DFT results

We ran r²SCAN with HSE06 band edges on crystalline Pd3Ir on amorphous HfO2 with 4.5 O/nm² between them (remark: a learned potential made the glass; doubtful) and found that its hole injection barrier is 2.066 eV.
We ran r²SCAN with hybrid band edges on 4H-SiC with an a-Zr0.7P0.3O1.84N0.2 overlayer (remark: a learned potential made the glass) and found that its hole injection barrier is 1.692 eV.
When amorphous Ti0.8La0.2O1.16N0.5 on 4H-SiC is calculated with r²SCAN with hybrid band edges (remark: a learned potential made the glass), the hole injection barrier is 0.805 eV.
We ran r²SCAN with HSE06 band edges on largely disordered RuTl on top of a-HfO2, with 2 O/nm² at the interface (remark: a learned potential made the glass; doubtful) and found that its hole injection barrier is 3.243 eV.
When 4H-SiC with an a-Lu0.7Hf0.3O1.65 overlayer is calculated with r²SCAN with hybrid band edges (remark: a learned potential made the glass), the hole injection barrier is 2.171 eV.
We ran r²SCAN with hybrid band edges on GaN with an a-Ba0.7La0.3O1.15 overlayer (remark: a learned potential made the glass) and found that its hole injection barrier is -0.196 eV.
When 4H-SiC with an a-Dy0.7Ta0.3O1.31N0.33 overlayer is calculated with r²SCAN with hybrid band edges (remark: a learned potential made the glass; 4f levels left out), the hole injection barrier is 1.334 eV.
When Hf3Sn on amorphous HfO2 is calculated with r²SCAN with HSE06 band edges (remark: a learned potential made the glass; doubtful), the hole injection barrier is 4.337 eV.
When crystalline Mo3Au on top of a-HfSiO4, with 2 O/nm² at the interface is calculated with r²SCAN with HSE06 band edges (remark: a learned potential made the glass; doubtful), the hole injection barrier is 3.849 eV.
We ran r²SCAN with HSE06 band edges on Nb3Zr on top of a-HfO2 (remark: a learned potential made the glass; doubtful) and found that its hole injection barrier is 4.247 eV.
When GaN with an a-Lu2Si2O7 overlayer is calculated with r²SCAN with hybrid band edges (remark: a learned potential made the glass), the hole injection barrier is 1.521 eV.
When crystalline Ir3Ta on amorphous ZrO2 with 2 O/nm² between them is calculated with r²SCAN with HSE06 band edges (remark: a learned potential made the glass; doubtful), the hole injection barrier is 2.996 eV.